{"compound": "elpasolite Cs2NaScF6", "space_group": "Fm-3m", "method": "DFT (PBEsol)", "lowest optical phonon frequency at Γ (imaginary shown as negative) [cm^-1]": 74.37, "direction-averaged CLTE at room temperature [ppm/K]": 30.47, "mean Gruneisen parameter ⟨γ⟩ (300 K)": 1.649, "isobaric heat capacity at room temperature [J/(mol K)]": 235.8, "S(298.15 K) [J/(mol K)]": 319.7}
{"compound": "Y3TlZn2 intermetallic", "space_group": "P-3m1", "method": "PET-OMAD-S (machine-learned potential)", "direction-averaged CLTE at room temperature [ppm/K]": 13.59, "mean Gruneisen parameter ⟨γ⟩ (300 K)": 1.433, "isobaric heat capacity at room temperature [J/(mol K)]": 148.68, "S(298.15 K) [J/(mol K)]": 265.62}